TiNbSi₄ in C2/m, #12 by PET-OMAD-S (machine-learned potential) → unit cell volume (Z = 4) 342.7 Å³, volume per atom 14.28 Å³
Ta₂Pt₉Al in P4/mmm, #123 by r2SCAN meta-GGA → unit cell volume (12 atoms) 184.6 Å³
Hf₂PtS₂Se₄ in Cm, #8 by MACE-MPA-0+D3(BJ) (machine-learned potential) → unit cell volume 400.5 Å³, number of formula units Z 2
zinc-blende BP in F-43m by DFT (PBEsol) → unit cell volume 92.35 Å³, number of formula units Z 4